DFT results

[rev-vdW-DF2] LiHTe in Pmc21, +0.75% biaxial strain in the (100) plane: V/N = 23.0 A^3/atom
[DFT (r2SCAN)] HfTiRhIr in #216: V/N = 16.1 A^3/atom
[DFT (r2SCAN)] Mg5Pt6Sn in Cmmm: V/N = 15.9 A^3/atom
[PET-OMat-S+D3(BJ) (machine-learned potential)] Ca4AsPO in #107: V/N = 21.7 A^3/atom
[DFT (r2SCAN)] Ag2InGaF6 in C2/m: V/N = 13.8 A^3/atom
[DFT (r2SCAN)] BaSeBr in #71: V/N = 37.0 A^3/atom
[r2SCAN+U] Ba3Fe2O6 in #14: V/N = 18.9 A^3/atom
[r2SCAN+U] Li3FeCr2O6 in #12: V/N = 8.9 A^3/atom
[r2SCAN+rVV10] Ca2AlGeO6 in P21/c: V/N = 10.3 A^3/atom
[r2SCAN+rVV10] Co2Zn3Sb4 in #14: V/N = 18.3 A^3/atom
[MACE-MPA-0 (machine-learned potential)] SrCu3Si4O12 in #204: V/N = 8.9 A^3/atom
[DFT (r2SCAN)] Ti5Rh6Zn in #71: V/N = 14.5 A^3/atom
[hybrid DFT (HSE06)] YIrAgAl5 in #12, +2% [010] uniaxial strain: V/N = 18.4 A^3/atom
[r2SCANh] LiMgNbO4 in #74: V/N = 11.2 A^3/atom
[HISS] Cd2SnPbPSb3 in P1: V/N = 32.4 A^3/atom
[r2SCAN+U+rVV10] ZnMn2Cl6 in C2/c: V/N = 22.8 A^3/atom